- BeZn5S4Te2 [P3m1]: DFT (r2SCAN) electron effective mass m* 0.19 m_0
- YNi2As2 [I4/mmm]: DFT (r2SCAN) 450 nm reflectance 42 %, 550 nm reflectance 50 %, 633 nm reflectance 52 %, 650 nm reflectance 52 %
- C4H8F4O2Te [C2/c]: r2SCAN+rVV10 hole effective mass along a direction 24° from [101] 1.6 m_0, hole effective mass along a direction 14° from [10−1] 1.9 m_0, b-axis hole effective mass 4.2 m_0
- Sc(NH3)3Cl3 [P-1, No. 2]: r2SCAN with spin–orbit coupling SOC-induced valence-band spin splitting 0.00 meV, valence-band linear Rashba/Dresselhaus spin-splitting coefficient 0.00 eV Å, energy separation of the spin-split conduction bands 0.00 meV, coefficient α of the linear-in-k spin splitting in the conduction band 0.00 eV Å
- Sr2RuH6 [Fm-3m, No. 225]: r2SCAN+D3(BJ) ΔH_f -0.73 eV/atom
- Sb2S2Te [R-3m, No. 166], (0001) biaxial strain, ε = +1.5%: PET-OMAD-S+D3(BJ) (machine-learned potential) E_strain 2.448 meV atom⁻¹, ⟨σ_∥⟩ (tension positive) 1.001 GPa
- PrNiSb [F-43m]: hybrid DFT (HSE06) (remark: 4f levels left out) calculated VBM–CBM gap 0.55 eV
- Sr3Pt3Ga [C2/m]: DFT (r2SCAN) mean Bader charge on strontium atoms 1.35 e, mean Bader charge on platinum atoms -1.46 e, mean Bader charge on gallium atoms 0.35 e
- PdZn2 [Fm-3m, No. 225]: hybrid DFT (HSE06) calculated VBM–CBM gap 0.00 eV
- Ba2Sc2O5 [Ima2, No. 46]: DFT (r2SCAN) ΔH_f -3.42 eV/atom
- La2ZnPdO6 [P21/c], Pd on La's site, in equilibrium with the phases into which the crystal would decompose: r2SCAN with HSE06 band edges defect formation enthalpy with the Fermi energy at midgap 3.22 eV
- CaUGe2O7 [C2, No. 5]: r2SCAN+U Ge–O nearest-neighbor distance 1.75 Å, U–O nearest-neighbor distance 2.24 Å, Ca–O nearest-neighbor distance 2.32 Å
- LiAgV2O4F4 [P2/c], holes: HSE06 with spin–orbit coupling (remark: The holes are so heavy that they may hop rather than move in bands, which the calculation assumes) Seebeck coefficient α for a doping density of 1e+18/cm³ at 900 K 912 μV/K, Seebeck coefficient α for a doping density of 1e+19/cm³ at 900 K 713 μV/K, Seebeck coefficient α for a doping density of 1e+20/cm³ at 900 K 515 μV/K, Seebeck coefficient α for a doping density of 1e+21/cm³ at 900 K 317 μV/K
- NaAgTe2Se4 [I-42m]: hybrid DFT (HSE06) calculated VBM–CBM gap 0.00 eV
- YbAgSb [Pnma]: DFT (r2SCAN) (remark: metallic, and in good metals electrons carry most of the heat) B/G ratio 2.27, longitudinal wave velocity 3.25 km s⁻¹, transverse speed of sound 1.71 km s⁻¹, average acoustic velocity 1.92 km s⁻¹, Debye temperature θ_D 197 K, minimum lattice thermal conductivity 0.44 W/m·K
- Ba4ScIr3O12 [R-3m, No. 166]: DFT (r2SCAN) fractional change in magnetic moment per fractional change in volume 1.32, inverse volume compressibility 127 GPa